First-principles data

Within DFT (r2SCAN), NaAuSe [#63] is found to have a cell volume V (12 atoms) of 301.4 Å³.

CsRbK2ZnSb2 [#160] was studied in hybrid DFT (HSE06), where its unit cell volume (hexagonal axes, 21 atoms) equals 1007 Å³.

Ti2TaS5 [P3m1] was studied in r²SCAN+rVV10, where its unit cell volume equals 1158 Å³ and its number of formula units Z equals 8.

CsAuO2 [#12] was studied in hybrid DFT (HSE06), where its conventional cell volume equals 168.5 Å³ and its number of atoms in the cell equals 8.

Within DFT (r2SCAN), KCoO [#139] is found to have a unit-cell volume (24 atoms) of 471.8 Å³.

Ta4WC5 [Immm] was studied in DFT-PBEsol, where its unit-cell volume equals 216.2 Å³ and its number of atoms in the cell equals 20.

Within vdW-DF-cx, S [Cmmm] is found to have a volume of the unit cell (2 atoms) of 33.85 Å³.

Within MS1, Ca2SnGeSe4 [#10] is found to have a conventional cell volume of 210.1 Å³ and a number of formula units Z of 1.

Ni3AlO6 [#164] was studied in DFT (r2SCAN), where its unit-cell volume (Z = 4) equals 391.6 Å³ and its volume per atom equals 9.790 Å³.

Within DFT-PBE, SrPbRu2O6 [#121] is found to have a unit cell volume of 249.2 Å³ and a number of formula units Z of 2.

In4AsP3 [#215] was studied in r²SCAN+rVV10, where its cell volume V equals 209.0 Å³ and its number of formula units Z equals 1.

Pb3S2I2 [#12] was studied in PET-MAD-S 1.6 (machine-learned potential), where its cell volume V (Z = 2) equals 501.3 Å³.